Computed values

* hafnium nickel lead silicide (Hf2Ni2PbSi) [#115]: PW91 cell volume V 108.2 Å³, number of formula units Z 1, volume per atom 18.03 Å³